Computed values

Formula  Space group  System  Theory  Remark  Calculated E_gap [eV]
Ba2 Bi1 Sn2  #65  -  r²SCAN+rVV10  -  0.00
Dy2 N3 Tm1  #164  -  HSE06  4f levels left out  0.89
(100)-oriented Ge1 O4 Ti1 surface  #12  4.7 Å thick film  PBEsol  -  1.81
Ca1 Cs3 Np3 S8  #166  -  HSE06  -  0.74
Mo8 Nb2 Ta1  #12  -1% isotropic strain within the (001) plane  HSE06  -  0.00
S4 Sb1 Ta1  #10  -  HSE06  -  0.00
B19 TiPd  Pmma  -3.6% uniaxial strain along [100]  LDA  -  0.00
Al2NbVO8  Pmma  -1.2% biaxial strain in the (001) plane  PBEsol  -  2.98
Br6 Fe1 Np1  #162  -  HSE06  -  2.72
C4H8N2O  #14  -  HSE06  -  6.29
Ga3AlPAs3  P3m1  -  PBEsol  -  0.83
Si1 Ti1 V1  #129  in the unit cell of ZrTiSi  HSE06  -  0.00
H8 Mo1 N2 S4  #62  -  HSE06  -  2.29
Na3PdAs3  C2/m  -  HSE06  -  0.00
O4 Pb1 Sn1  #152  -  HSE06  -  2.24
Ni3 O8 P2  #14  -  HSE06  -  4.68